Calculated properties

- MoCo5 in No. 189: mBEEF (remark: doubtful) total magnetic moment per formula unit 6.40 μB
- Zr4NbHgCdTlB8 in No. 156: DFT (PBEsol) total spin moment 0.00 μB per formula unit
- Mo3Si4N9 in P-6m2: r2SCAN meta-GGA net moment m per formula unit 0.00 μB
- NiBe2B in No. 62: DFT (PBE) magnetic moment per formula unit 0.00 μB
- BaAg2MnS4 in No. 23: optB88-vdW magnetic moment 3.10 μB per formula unit
- BiGeTe3 in No. 148: DFT-LDA magnetic moment per formula unit 0.00 μB
- C14 TiMn2: r2SCAN meta-GGA (remark: in its own antiferromagnetic order) magnetic moment 0.00 μB/formula unit
- Mn3FeNi6 in No. 8: r2SCAN meta-GGA magnetic moment per formula unit 18.72 μB
- BiCoO3 in No. 11: r²SCAN+U total magnetic moment per formula unit 0.00 μB
- V2N3 in No. 164: r2SCAN meta-GGA (remark: the magnetic order is undecided) net moment 1.0 μB/formula unit
- Fe5Ni2 in I4/mmm: r2SCAN meta-GGA (remark: the magnetic order is undecided) total magnetic moment 15.10 μB per formula unit
- Li2YScMg2Si3 in No. 6: DFT (PBE) total magnetic moment 0.00 μB per formula unit
- YSc2TlN in No. 123: r2SCAN meta-GGA net magnetic moment 0.00 μB per formula unit
- LiDyPCl in No. 160: PBE+D3(BJ) (remark: another spin order may be lower) net magnetic moment 5.0 μB/formula unit
- NiAlGe in No. 139: r2SCAN meta-GGA total magnetic moment per formula unit 0.00 μB
- Rb3KS2 in No. 132: r²SCAN+rVV10 net moment m per formula unit 0.00 μB
- BaGa4C5 in No. 11: r²SCAN+rVV10 magnetic moment per formula unit 0.00 μB
- LiCuAl2S4 in No. 115: HSE06 hybrid DFT total spin moment 0.00 μB per formula unit
- Sc5Pt2Bi in No. 140: r2SCAN meta-GGA magnetic moment 0.00 μB/formula unit
- Sr2MnZnO2S2 in P3m1: rSCAN (remark: other calculations of this phase find no net moment) magnetic moment 5.00 μB per formula unit
- CdPtO3 in Cmcm: HSE06 hybrid DFT magnetic moment 0.00 μB/formula unit
- MnRu2Al3 in No. 123: r2SCAN meta-GGA net moment 0.00 μB/formula unit
- Tl2ICl in No. 166: r²SCAN+rVV10 net magnetic moment 0.00 μB per formula unit
- LuBr3 in R-3: DFT (PBE) total magnetic moment per formula unit 0.00 μB
- Y3CN in No. 44: r2SCAN meta-GGA total magnetic moment 0.00 μB per formula unit
- Fe6GaIn in No. 123: HSE12s (remark: doubtful: it relaxed to a cell whose proportions differ from the given one's by over 8%; another spin order may be lower) magnetic moment 18.04 μB/formula unit
- ZnNi4O5 in No. 12: r2SCAN meta-GGA magnetic moment per formula unit 0.00 μB
- Ni3Sn-type La3Al in No. 194: r2SCAN meta-GGA total magnetic moment 0.00 μB per formula unit
- Fe2Mn5CoAl4 in No. 107: BLYP (remark: another spin order may be lower) total spin moment 18.27 μB per formula unit
- K6Ta5V5O28 in No. 8: r2SCAN meta-GGA magnetic moment 0.00 μB/formula unit
- Na5Co2S4Br in I4mm: r2SCAN meta-GGA total magnetic moment per formula unit 0.00 μB
- K2Be(CO3)2 in No. 15: r²SCAN+rVV10 total magnetic moment 0.00 μB/formula unit